According to r2SCAN meta-GGA, monoclinic LuHfNbO6 (Cc, #9) has a net spin moment of 0.00 Bohr magnetons per atom.
At the r2SCAN meta-GGA level, trigonal Al4Sb2O9 (P321, #150) shows a net spin moment of 0.00 Bohr magnetons per atom.
At the r2SCAN meta-GGA level, Na2Ni3S4 (R-3m) shows a net spin moment of 0.00 Bohr magnetons per atom.
According to r2SCAN meta-GGA, tetragonal ScTiGe (P4/nmm, #129) has a net spin moment of 0.18 Bohr magnetons per atom.